Computed values

Task: estimate the harmonic phonons in HSE06 (as a correction to r²SCAN's) result for Be10Si3O16 (P-4).
Answer: ratio of the lowest phonon gap's upper edge to its lower (1 if there is no gap) by HSE06 1, zero-point energy by HSE06 112.7 meV per atom, vibrational entropy at 298 K by HSE06 235 J/(mol K) and harmonic heat capacity at 298 K by HSE06 383 J/(mol K)

Task: estimate the r²SCAN+rVV10 result for Sr₃AsN (Pnma).
Answer: isochoric heat capacity (50 K) 47.5 J/(mol K), isochoric heat capacity (100 K) 84.0 J/(mol K), isochoric heat capacity (200 K) 109.0 J/(mol K), isochoric heat capacity (298 K) 117.0 J/(mol K), isochoric heat capacity (600 K) 122.5 J/(mol K) and isochoric heat capacity (1000 K) 124.0 J/(mol K)

Task: estimate the r2SCAN meta-GGA result for TiNi2In5 (I4/mmm).
Answer: energy above hull 121 meV/atom, cohesive energy 3.37 eV/atom, states at Fermi level 0.35 per eV per atom, unenhanced Sommerfeld coefficient 6.64 mJ/(mol K²) and density 8.50 g/cm³

Q: What does r²SCAN+rVV10 give for K₃PS₄ (Pnma)?
A: The isochoric heat capacity (50 K) is 65.6 J/(mol K), the isochoric heat capacity (100 K) is 120.0 J/(mol K), the isochoric heat capacity (200 K) is 162.4 J/(mol K), the isochoric heat capacity (298 K) is 179.2 J/(mol K), the isochoric heat capacity (600 K) is 193.6 J/(mol K) and the isochoric heat capacity (1000 K) is 197.6 J/(mol K).

Q: What does PBEsol+DMFT give for ZrTi₂WC₄ (C2/m)?
A: The electronic heat capacity coefficient γ is 5.920 mJ/(mol K²).

Q: What does r²SCAN+rVV10 give for Ti3SbTe3 (P63/m)?
A: The energy above hull is 6 meV/atom, the cohesive energy is 4.36 eV/atom, the states at Fermi level is 0.39 per eV per atom, the unenhanced Sommerfeld coefficient is 6.44 mJ/(mol K²), the density is 5.78 g/cm³ and the formation energy with spin-orbit coupling is -0.777 eV/atom.

Task: estimate the PBEsol+DMFT result for RuPtAg₂Al₄ (P4mm).
Answer: electronic heat capacity coefficient γ 3.712 mJ/(mol K²)

Q: What does PBEsol+DMFT give for VW3Se8 (Pmm2) (-1.5% biaxial strain in the (010) plane, other dimensions held)?
A: The electronic heat capacity coefficient γ is 8.18 mJ/(mol K²).